First-principles data

Task: estimate the CHGNet 0.3.0+D3(BJ) (machine-learned potential) result for Ca2SnO4 (space group Pbam).
Answer: unit cell volume (14 atoms) 184.1 Å³